Computed values

PET-OMat-S (machine-learned potential) gives Sr8Te3SeH8 (C2/m, No. 12) a unit cell volume (Z = 2) of 890.8 Å³.
DFT-r2SCAN predicts that BiCs3S4 (R3c, No. 161) has a unit cell volume (hexagonal axes) of 1837 Å³ and a number of atoms in the cell of 48.
DFT (LDA) predicts that ordered Ge1.5Si1.5N4 (Cc, No. 9) has a cell volume (56 atoms) of 623.0 Å³.
DFT-PBEsol gives Ru4ZrTi3 (Pmmm, No. 47) a unit cell volume of 118.7 Å³ and a number of formula units Z of 1.
r2SCAN+rVV10 gives SnGaZnSb3 (I-42d, No. 122) a cell volume (Z = 8) of 1448 Å³.
r2SCAN+U+rVV10 gives TiCrF8 (I41/a, No. 88) a unit cell volume (160 atoms) of 1954 Å³.
r2SCAN+U+rVV10 predicts that V2TlCs3Cl9 (C2/m, No. 12) has a volume of the conventional unit cell (30 atoms) of 864.6 Å³ and a volume per atom of 28.82 Å³.
DFT-HSE06 gives VTaN2 (P31m, No. 157) a volume of the conventional unit cell of 122.3 Å³ and a number of atoms in the cell of 12.
DFT-PBEsol gives GeSiN2O (Cm) a unit cell volume of 129.1 Å³ and a number of atoms in the cell of 10.
vdW-DF3-opt2 predicts that NiNbTi (I4mm, No. 107) has a unit-cell volume (6 atoms) of 89.59 Å³.
DFT-PBEsol gives Mg7ZnSeTe7 (Pmm2) a volume of the unit cell of 507.0 Å³ and a number of atoms in the cell of 16.
DFT-r2SCAN gives Cu4Pd3Mn (P4/mmm, No. 123) a unit cell volume of 105.9 Å³ and a number of atoms in the cell of 8.
DFT-HSE06 predicts that Ba3OSe2 (P-3m1, No. 164) has a unit cell volume of 183.2 Å³, a number of formula units Z of 1 and a volume per atom of 30.53 Å³.
DFT-r2SCAN predicts that CaSe (P63/mmc) has a volume of the unit cell of 127.5 Å³ and a number of formula units Z of 2.
SevenNet-0 (machine-learned potential) gives Cu3Au-type Ni3Mn a unit cell volume (Z = 1) of 45.07 Å³ and a volume per atom of 11.27 Å³.
DFT-HSE06 predicts that BePo (P63mc, No. 186) has a volume of the unit cell of 99.68 Å³ and a number of formula units Z of 2.